First-principles data

Crystal & Symmetry & System & Method & Result & experimental value \\
\hline
CoMnFeO4 & P4_122, #91 & - & r2SCAN+U shifted to the HSE06 gap & n(E ⊥ c) at 589 nm 2.43; nc(589 nm) 2.16 & - \\
Fe3Co3Ge2 & Pmmm, #47 & - & r2SCAN with spin–orbit coupling & E_MAE 0.014 meV per magnetic atom; magnetic hardness parameter κ 0.30; theoretical maximum energy product 241 kJ/m³; spin-only magnetisation 1.44 T & - \\
TiOBr & Pmmn, #59 & - & r2SCAN+U+rVV10 & ΔHf -2.44 eV atom⁻¹ & - \\
Ba2Zr7O16 & R-3, #148 & - & diffusion Monte Carlo on cohesion (with LDA's fixed nodes) & DMC atomization energy per atom 7.31 eV atom⁻¹ & - \\
LuIrCoIn & Imm2, #44 & - & hybrid DFT (HSE06) & DOS within ~0.4 eV of EF 0.281 states/eV per atom & - \\
ZnAlBS4 & I-4 & - & DFT (r2SCAN) & strongest infrared line wavenumber 649 cm^-1; highest infrared intensity among the vibrational modes 978 km/mol; infrared intensity sum 2960 km/mol; maximum polar LO phonon wavenumber 681 cm^-1 & - \\
MoSe2 & P-6m2 & - & r2SCAN+rVV10 & EFG Vzz (Mo) -6.97 ×10²¹ V/m²; molybdenum electric field gradient (EFG) asymmetry parameter 0.00; Mo NQCC (absolute value) 3.71 MHz; highest-frequency Mo NQR line 1.11 MHz; EFG Vzz (Se) -10.9 ×10²¹ V/m²; selenium electric field gradient (EFG) asymmetry parameter 0.00 & - \\
KZnFeF6 & Imma, #74 & - & hybrid DFT (HSE06) & computed energy band gap 4.47 eV & - \\
Rb2MnCl6 & Fm-3m, #225 & - & r2SCAN+U+rVV10 & molecular-field ordering temperature 7.0 K; paramagnetic Curie temperature θp -21 K; magnon bandwidth 2.4 meV; maximum magnon velocity v_max 1.8 km/s & Curie-Weiss temperature = -26 K (K2PtCl6 type) \\
PtAg & - & (110) thin film, film thickness ~8 Å, {100}-oriented with respect to the parent cubic axes, Cu in place of the outermost Ag & BEEF-vdW & DOS within ~0.2 eV of EF 0.721 states/eV per atom & - \\
SrGdCuTe2Se & Cmcm & - & r2SCAN+rVV10 & Neel temperature 1.5 K; molecular-field ordering temperature 3.1 K; paramagnetic Curie temperature θp -2.1 K; magnon bandwidth 0.26 meV; maximum magnon velocity v_max 0.16 km/s & - \\
C14H11Br2Cu2N5 & P-1, #2 & - & hybrid DFT (HSE06) & computed smallest direct band-gap energy Eg,dir 1.55 eV; computed band gap with SOC 1.55 eV & - \\
HfNi4Ga3 & P4/mmm, #123 & - & DFT (r2SCAN) & Hf 5d orbital occupancy per atom 3.2; barycentre of the filled part of the Hf 5d band referenced to the Fermi energy -3.26 eV; Ni 3d orbital occupancy per atom 8.9; barycentre of the filled part of the Ni 3d band referenced to the Fermi energy -2.26 eV; Ga 4s orbital occupancy per atom 1.1; barycentre of the filled part of the Ga 4s band referenced to the Fermi energy -7.61 eV & - \\
ZrTaSi & P-62m, #189 & - & SevenNet-l3i5 (machine-learned potential) & ΔHf -0.66 eV atom⁻¹ & - \\
Cr4RhIr7 & P-1, #2 & - & DFT (r2SCAN) & ρ × λ (worst axis) 15.7 ×10⁻¹⁶ Ω m²; transport spin polarisation -3 % & - \\
MnIrGe2 & Pmmn, #59 & - & r2SCAN with spin–orbit coupling & magnetic anisotropy constant K 7.73 MJ/m³; E_MAE 2.8 meV per magnetic atom; μ₀H_a 31 T; magnetic hardness parameter κ 4.94; theoretical maximum energy product 79 kJ/m³; spin-only magnetisation 0.63 T & - \\